Calculated properties

SnO2(N2O4) (P21/c) by r²SCAN+rVV10 => volume of the conventional unit cell (Z = 4) 490.7 Å³
rhombohedral ScGaO$_3$ (scandium gallium oxide) (No. 155) by DFT (PBEsol) => conventional cell volume (hexagonal axes, Z = 6) 318.2 Å³
tetragonal Ba$_2$HfMnO$_6$ (barium hafnium manganese oxide) (No. 123) by PBE+U => unit cell volume 138.4 Å³, number of formula units Z 1
NaLaVO4 (P4/nmm) by r2SCAN meta-GGA => conventional cell volume (14 atoms) 178.9 Å³
rhombohedral In$_2$Ga$_3$P$_2$As$_3$ (No. 160) by r2SCAN meta-GGA => cell volume (hexagonal axes) 718.7 Å³, number of formula units Z 3
orthorhombic AlB$_2$P$_3$ (No. 36) by DFT (PBE) => unit cell volume 345.0 Å³, number of atoms in the cell 24, volume per atom 14.38 Å³
rhombohedral CuGaO$_2$ (copper gallium oxide) (No. 160) by MACE-MPA-0 (machine-learned potential) => unit cell volume (hexagonal axes) 151.2 Å³, number of atoms in the cell 12, volume per atom 12.60 Å³
tetragonal Sc-Ti-Pd compound Sc$_2$TiPd$_9$ (No. 123) by r2SCAN meta-GGA => unit cell volume 184.3 Å³, number of formula units Z 1, volume per atom 15.36 Å³